HSE06@PBE run on Ge2Y2Te5 in P-3m1, trigonal finished: calculated lowest direct bandgap = 1.405 eV
HSE06@PBE run on LiBGeO4 in I-4, tetragonal, (001) in-plane biaxial strain of +0.8% finished: calculated lowest direct bandgap = 6.868 eV